First-principles data

With rev-vdW-DF2, we obtain for BiPtMgLi [F-43m] a lowest optical-branch frequency at the BZ center (negative for an imaginary mode) of 75.97 cm^-1.

With HSE06, we obtain for CaLaAgTe3 [P21/m] a calculated band-gap energy of 1.25 eV.

With r²SCAN, we obtain for Pd3IrZr4 [Pm] an average Bader charge of Zr of 1.63 e, an average Bader charge of Ir of -2.08 e and an average Bader charge of Pd of -1.48 e.

With r²SCAN, we obtain for Zn9Ni3Sc [C2/m] an unscreened plasma energy of the conduction electrons of 4.21 eV, a minimum unscreened ħω_p over polarizations of 3.72 eV, an energy of the lowest-lying plasmon of 12.97 eV, a plasmonic quality factor −ε1/ε2 at 633 nm of 0.18, a solar absorptance of an opaque sample of 34 % and a VLT (10 nm film) of 24 %.